Formula, Symmetry, Method, Result
PdCu2Si, "Amm2, No. 38", DFT (r2SCAN), unit cell volume (Z = 2) 102.0 Å³; volume per atom 12.75 Å³
CoIr3, "I4/mmm, No. 139", DFT (PBEsol), unit-cell volume 105.4 Å³; number of formula units Z 2
Sc2WCoOs4B2, "P4/mbm, No. 127", DFT (PBEsol), unit cell volume (Z = 2) 259.0 Å³; volume per atom 12.95 Å³
Cs2CuInBr6, "P4/mmm, No. 123", optB88-vdW, cell volume V (Z = 1) 320.7 Å³
Ni3GaAs3, "P21/m, No. 11", r2SCAN+rVV10, unit-cell volume (Z = 2) 205.1 Å³
ZrTi2Ir2RhIn3, "Amm2, No. 38", DFT (PBEsol), conventional cell volume (18 atoms) 308.8 Å³
Co3FeO4, P21, r2SCAN+U, unit cell volume 193.0 Å³; number of atoms in the cell 16
fcc Ag, -, DFT (PBEsol), unit cell volume (4 atoms) 66.58 Å³; volume per atom 16.64 Å³
Ba2Zn2Se3S, "Pm, No. 6", DFT (PBEsol), cell volume V 264.6 Å³; number of formula units Z 1
SiGe5N8, R-3m, MACE-MPA-0 (machine-learned potential), unit-cell volume (hexagonal axes) 415.6 Å³; number of formula units Z 3
Sc2Nb2Fe2SiGe3, "Cm, No. 8", DFT (PBEsol), volume of the conventional unit cell (20 atoms) 310.3 Å³
Sc3GeS2, "Immm, No. 71", DFT (r2SCAN), volume of the unit cell 226.1 Å³; number of atoms in the cell 12